DFT results

Formula	Symmetry	System	Theory	Result
Zn$_7$La$_2$Ge	#115	-	r²SCAN	zz component of the La electric-field-gradient tensor in its principal axis system -5.93 ×10²¹ V/m²; η$_Q$(La) 0.93; magnitude of the La quadrupole coupling constant 29.5 MHz; maximum lanthanum nuclear quadrupole resonance (NQR) frequency 5.73 MHz; zz component of the Ge electric-field-gradient tensor in its principal axis system -8.16 ×10²¹ V/m²; η$_Q$(Ge) 0.00
GaInAu$_2$Hf$_2$	#115	-	HSE12	calculated band-gap energy 0.80 eV
GaCaON	#29	temperature: 300, mass of: Ga, mass: 114.8	Boltzmann equation in r²SCAN, with Ga's mass set to 114.8	off-diagonal share of the phonon thermal conductivity at 300 K from r2SCAN Boltzmann transport with one atomic species assigned a different mass 7.46 %; relative weight of four-phonon processes in the scattering of heat-conducting phonons at 300 K after changing the mass of one atomic species (r2SCAN Boltzmann transport) 8.7 %; mean free path above which phonons carry half of the heat at 300 K (Boltzmann transport equation, r²SCAN, altered mass for one element) 14.0 nm; r2SCAN phonon thermal conductivity in the a direction at 300 K from Boltzmann transport theory with one element's mass artificially altered 7.54 W/(m·K); κ$_l$,b (300 K, BTE, r2SCAN, mass substitution on one element) 5.58 W/(m·K); phonon thermal conductivity in the c direction at 300 K from the BTE with r2SCAN force constants and one element assigned a different mass 8.41 W/(m·K)
Fe$_5$DyP$_3$	#62	-	r²SCAN	mean atomic volume 13.3 Å³/atom